{"formula": "TcF6", "sg": "R-3", "xc": "r2SCAN+D3(BJ)", "remark": "doubtful", "unit cell volume (hexagonal axes, Z = 3) [Å³]": 282.4}
{"formula": "Ga4AlP2As3", "sg": "R3m, #160", "xc": "PET-OMat-S (machine-learned potential)", "unit cell volume (hexagonal axes, 30 atoms) [Å³]": 676.7}
{"formula": "Cu2SnTaTe5", "sg": "C2/c, #15", "xc": "r2SCAN+rVV10", "unit cell volume [Å³]": 3117, "number of atoms in the cell": 108}
{"formula": "Cd4HgSSeTe3", "sg": "Cm", "xc": "SevenNet-0 (machine-learned potential)", "unit cell volume [Å³]": 658.3, "number of atoms in the cell": 20}
{"formula": "TaNb11", "sg": "Immm", "xc": "PBEsol", "unit cell volume (Z = 2) [Å³]": 419.2}
{"formula": "Zn2Cd2S2SeTe", "sg": "Pm", "xc": "Stillinger-Weber (force field)", "unit cell volume [Å³]": 200.7, "number of formula units Z": 1}
{"formula": "CaPtIn", "sg": "Pnma, #62", "xc": "PBE", "unit cell volume [Å³]": 275.4, "number of atoms in the cell": 12}
{"formula": "MgAg2Al", "sg": "P4/mmm", "xc": "r2SCAN", "unit cell volume [Å³]": 67.32, "number of formula units Z": 1, "volume per atom [Å³]": 16.83}
{"formula": "CaZrTeO6", "sg": "P312, #149", "xc": "HSE06", "unit cell volume (9 atoms) [Å³]": 123.7, "volume per atom [Å³]": 13.75}
{"formula": "YTiPdCu", "sg": "F-43m, #216", "xc": "SevenNet-0 (machine-learned potential)", "unit cell volume [Å³]": 294.5, "number of atoms in the cell": 16}
{"formula": "AgPN2", "sg": "I-42d, #122", "xc": "r2SCAN", "unit cell volume [Å³]": 175.7, "number of atoms in the cell": 16}
{"formula": "ScIn2YN4", "sg": "Pmm2, #25", "xc": "SOGGA", "unit cell volume (8 atoms) [Å³]": 124.8, "volume per atom [Å³]": 15.60}
{"formula": "Hf3Pt3As4", "sg": "I-43d, #220", "xc": "r2SCAN", "unit cell volume [Å³]": 731.6, "number of atoms in the cell": 40}
{"formula": "Sr2La2Ag2SeS5", "sg": "Cm, #8", "xc": "PBEsol", "unit cell volume [Å³]": 589.7, "number of formula units Z": 2}
{"formula": "MnCo2Al", "sg": "P4/mmm, #123", "xc": "PET-OMat-S (machine-learned potential)", "unit cell volume (16 atoms) [Å³]": 184.4, "volume per atom [Å³]": 11.53}
{"formula": "ScMnRhPt", "sg": "F-43m, #216", "xc": "PBEsol", "unit cell volume (16 atoms) [Å³]": 244.5}
{"formula": "Hf3Ti3C4", "sg": "P3m1, #156", "xc": "PBEsol", "unit cell volume [Å³]": 135.7, "number of atoms in the cell": 10}
{"formula": "La3YSe4", "sg": "Cmmm, #65", "xc": "r2SCAN+rVV10", "unit cell volume (Z = 2) [Å³]": 431.7, "volume per atom [Å³]": 26.98}
{"formula": "Nb3Te2Se4", "sg": "P3m1, #156", "xc": "r2SCAN+rVV10", "unit cell volume (9 atoms) [Å³]": 223.9}
{"formula": "K2CN2", "sg": "C2/m, #12", "xc": "PBEsol", "unit cell volume (10 atoms) [Å³]": 174.7}
{"formula": "BaZrRuGeO", "sg": "P4/nmm, #129", "xc": "r2SCAN", "unit cell volume (Z = 2) [Å³]": 192.6}
{"formula": "MnOs", "sg": "Pm-3m, #221", "xc": "r2SCAN", "unit cell volume [Å³]": 26.94, "number of formula units Z": 1}
{"formula": "Yb4Ni8Sn3Pb", "sg": "P4/mmm, #123", "xc": "PBEsol", "unit cell volume (16 atoms) [Å³]": 266.9, "volume per atom [Å³]": 16.68}
{"formula": "ScLuO3", "sg": "P3m1, #156", "xc": "LDA", "unit cell volume [Å³]": 56.61, "number of atoms in the cell": 5}